First-principles data

Compound	Space group	Case	Functional	Remark	Result
Li2TlSb	Fm-3m	-	r2SCAN	-	r2SCAN gap without the coupling 0.53 eV
BaCoRhGe2(100)	I-4m2	4.1 Å thick film	r2SCAN	-	density of states within about 0.2 eV of the Fermi level 0.673 states/eV per atom
Pb8Fe3F24	P-1	-	r2SCAN+U	-	energy above hull 0.0 meV/atom; density 7.43 g/cm³; formation energy with spin-orbit coupling -2.522 eV/atom
CoSb2F12	P-1	2D sheet, thickness 1 layer	rVV10	-	cleavage energy 0.27 J/m²
Ti2WNi	P4/mmm	-	PBEsol	-	elastic constant C13 126.9 GPa; elastic constant C33 280.9 GPa; elastic constant C44 65.02 GPa; Poisson's ratio (Hill average) 0.350; longitudinal speed of sound in a polycrystal 5.230 km/s; transverse speed of sound in a polycrystal 2.512 km/s
ZnAlON	Pmc2_1	-	r2SCAN	-	hole mass (along b) 0.85 m_e; hole mass (along c) 1.1 m_e; hole mass (along a) 1.5 m_e
NbWIr6	P4/mmm	-	r2SCAN	-	field gradient Vzz (Nb) -0.52 ×10²¹ V/m²; field gradient's asymmetry (Nb) 0.00; quadrupole coupling size (Nb) 4.02 MHz; highest NQR line (Nb) 0.670 MHz; field gradient Vzz (W) 0.56 ×10²¹ V/m²; field gradient's asymmetry (W) 0.00
InGaYP3	P6_3mc	-	r2SCAN	without LO-TO splitting	highest zone-center phonon frequency 366 cm⁻¹